{"formula": "Rb₃MnBr₅", "sg": "#140", "xc": "r2SCAN+SOC", "magnetocrystalline anisotropy K [MJ/m³]": -0.036, "magnetic anisotropy energy (MAE) [meV per magnetic atom]": -0.069}
{"formula": "CrRh4IrGa2", "sg": "P4/mmm", "xc": "r2SCAN+SOC", "magnetocrystalline anisotropy K [MJ/m³]": -0.86, "magnetic anisotropy energy (MAE) [meV per magnetic atom]": -0.59}
{"formula": "Li2BaCoO4", "sg": "I-42m", "xc": "r2SCAN+SOC", "magnetocrystalline anisotropy K [MJ/m³]": 0.10, "magnetic anisotropy energy (MAE) [meV per magnetic atom]": 0.065, "magnetic anisotropy field HK [T]": 0.45, "magnetic hardness parameter κ": 0.63, "BH_max limit [kJ/m³]": 63, "spin magnetization [T]": 0.56}
{"formula": "Nb₂V₃Fe", "sg": "#194", "xc": "r2SCAN+SOC", "magnetocrystalline anisotropy K [MJ/m³]": -0.64, "magnetic anisotropy energy (MAE) [meV per magnetic atom]": -0.35, "spin magnetization [T]": 0.11}
{"formula": "Sc₄Co₂CuGa", "sg": "#166", "xc": "r2SCAN+SOC", "magnetocrystalline anisotropy K [MJ/m³]": 0.024, "magnetic anisotropy energy (MAE) [meV per magnetic atom]": 0.010, "spin magnetization [T]": 0.12}
{"formula": "MoAt₃", "sg": "#193", "xc": "r2SCAN+SOC", "magnetocrystalline anisotropy K [MJ/m³]": 1.45, "magnetic anisotropy energy (MAE) [meV per magnetic atom]": 1.4}
{"formula": "Na2CoGa2O6", "sg": "C2/m", "xc": "r2SCAN+SOC", "magnetocrystalline anisotropy K [MJ/m³]": 0.044, "magnetic anisotropy energy (MAE) [meV per magnetic atom]": 0.033}
{"formula": "Sr2RuIrO6", "sg": "R-3", "xc": "r2SCAN+SOC", "magnetocrystalline anisotropy K [MJ/m³]": 3.31, "magnetic anisotropy energy (MAE) [meV per magnetic atom]": 2.5, "magnetic anisotropy field HK [T]": 29, "magnetic hardness parameter κ": 7.12, "BH_max limit [kJ/m³]": 16, "spin magnetization [T]": 0.29}
{"formula": "SrMnZrN₃", "sg": "#11", "xc": "r2SCAN+SOC", "magnetocrystalline anisotropy K [MJ/m³]": 0.69, "magnetic anisotropy energy (MAE) [meV per magnetic atom]": 0.40}
{"formula": "Fe2GeP", "sg": "P21/c", "xc": "r2SCAN+SOC", "magnetocrystalline anisotropy K [MJ/m³]": 0.27, "magnetic anisotropy energy (MAE) [meV per magnetic atom]": 0.042}
{"formula": "MoCrP", "sg": "#62", "xc": "r2SCAN+SOC", "magnetocrystalline anisotropy K [MJ/m³]": 1.46, "magnetic anisotropy energy (MAE) [meV per magnetic atom]": 0.35}
{"formula": "BaMnO3", "sg": "P-6m2", "xc": "r2SCAN+SOC", "magnetocrystalline anisotropy K [MJ/m³]": -0.21, "magnetic anisotropy energy (MAE) [meV per magnetic atom]": -0.085}
{"formula": "BaCrPdAs2", "sg": "I-4m2", "xc": "r2SCAN+SOC", "magnetocrystalline anisotropy K [MJ/m³]": 0.59, "magnetic anisotropy energy (MAE) [meV per magnetic atom]": 0.41}
{"formula": "CoPt₂", "sg": "#62", "xc": "r2SCAN+SOC", "magnetocrystalline anisotropy K [MJ/m³]": 0.78, "magnetic anisotropy energy (MAE) [meV per magnetic atom]": 0.21, "magnetic anisotropy field HK [T]": 2.5, "magnetic hardness parameter κ": 1.27, "spin magnetization [T]": 0.78}
{"formula": "Sr₂InRuO₆", "sg": "#225", "xc": "r2SCAN+SOC", "magnetocrystalline anisotropy K [MJ/m³]": 0.16, "magnetic anisotropy energy (MAE) [meV per magnetic atom]": 0.14}
{"formula": "ScCrRh₂", "sg": "#123", "xc": "r2SCAN+SOC", "magnetocrystalline anisotropy K [MJ/m³]": -0.87, "magnetic anisotropy energy (MAE) [meV per magnetic atom]": -0.33}
{"formula": "CrPd₆Bi", "sg": "#123", "xc": "r2SCAN+SOC", "magnetocrystalline anisotropy K [MJ/m³]": 0.60, "magnetic anisotropy energy (MAE) [meV per magnetic atom]": 0.48}
{"formula": "La2MgFeC", "sg": "P4/mmm", "xc": "r2SCAN+SOC", "magnetocrystalline anisotropy K [MJ/m³]": -0.71, "magnetic anisotropy energy (MAE) [meV per magnetic atom]": -0.51}
{"formula": "AgCrSe₂", "sg": "#194", "xc": "r2SCAN+SOC", "magnetocrystalline anisotropy K [MJ/m³]": -0.26, "magnetic anisotropy energy (MAE) [meV per magnetic atom]": -0.15}
{"formula": "Mn₁₂Zn₄CN₃", "sg": "#123", "xc": "r2SCAN+SOC", "magnetocrystalline anisotropy K [MJ/m³]": -1.19, "magnetic anisotropy energy (MAE) [meV per magnetic atom]": -0.15, "spin magnetization [T]": 0.70}
{"formula": "LiFePtO₄", "sg": "#74", "xc": "r2SCAN+SOC", "magnetocrystalline anisotropy K [MJ/m³]": 1.51, "magnetic anisotropy energy (MAE) [meV per magnetic atom]": 0.73}
{"formula": "CoRhIrPt", "sg": "#99", "xc": "r2SCAN+SOC", "magnetocrystalline anisotropy K [MJ/m³]": 6.55, "magnetic anisotropy energy (MAE) [meV per magnetic atom]": 2.2}
{"formula": "Fe₄RhIr", "sg": "#12", "xc": "r2SCAN+SOC", "magnetocrystalline anisotropy K [MJ/m³]": 2.76, "magnetic anisotropy energy (MAE) [meV per magnetic atom]": 0.33, "magnetic anisotropy field HK [T]": 3.3, "magnetic hardness parameter κ": 0.88, "BH_max limit [kJ/m³]": 889, "spin magnetization [T]": 2.11}
{"formula": "TaCrAl", "sg": "#74", "xc": "r2SCAN+SOC", "magnetocrystalline anisotropy K [MJ/m³]": 5.54, "magnetic anisotropy energy (MAE) [meV per magnetic atom]": 1.6}